## TaNbS4 (tantalum niobium sulfide) [#6]
vdW-DF3-opt2 results
volume of the unit cell: 115.0 Å³
number of formula units Z: 1
volume per atom: 19.17 Å³

## NiGaSbS4 [#166]
r2SCAN+rVV10 results
volume of the unit cell (hexagonal axes, 42 atoms): 853.4 Å³

## CuAlTi2O6 (copper aluminum titanium oxide) [#146]
rigid-ion Morse (force field) results
volume of the unit cell (hexagonal axes, Z = 3): 285.0 Å³

## SrMgNi4Sn2 [R-3m]
r2SCAN meta-GGA results
volume of the unit cell (hexagonal axes): 425.3 Å³
number of atoms in the cell: 24

## PbSn15S32 (lead tin sulfide) [#166]
r2SCANh results
volume of the unit cell (hexagonal axes): 3410 Å³
number of formula units Z: 3

## Zr3Sn3N8 [P-6]
DFT (PBEsol) results
remark: doubtful
volume of the unit cell (14 atoms): 235.9 Å³
volume per atom: 16.85 Å³

## C10H8Cl2N2OSV [#2]
r2SCAN+rVV10 results
volume of the unit cell: 604.5 Å³
number of formula units Z: 2

## Ba2AlNbO6 [Fm-3m]
DFT (PBEsol) results
volume of the unit cell: 503.1 Å³
number of formula units Z: 4

## MgHf2Ir3 [P4/mmm]
DFT (PBEsol) results
volume of the unit cell (Z = 1): 98.49 Å³

## MnP-type PtGe [#62]
BLYP results
volume of the unit cell: 145.7 Å³
number of formula units Z: 4

## TaNb2Ru3Ni3Cu3 [#2]
r2SCAN+rVV10 results
volume of the unit cell (12 atoms): 156.9 Å³

## Nb-Ir-Cu compound NbIr2Cu [#123]
SevenNet-0 (machine-learned potential) results
volume of the unit cell: 59.25 Å³
number of formula units Z: 1
volume per atom: 14.81 Å³